Calculated properties

La3GaO6 (Cmc21), holes / r2SCAN + SOC (remark: The holes are so heavy that they may hop rather than move in bands, which the calculation assumes) / Seebeck coefficient S at T = 600 K and doping concentration 1e+18 cm⁻³ 790 μV K⁻¹ / Seebeck coefficient S at T = 600 K and doping concentration 1e+19 cm⁻³ 592 μV K⁻¹ / Seebeck coefficient S at T = 600 K and doping concentration 1e+20 cm⁻³ 394 μV K⁻¹ / Seebeck coefficient S at T = 600 K and doping concentration 1e+21 cm⁻³ 198 μV K⁻¹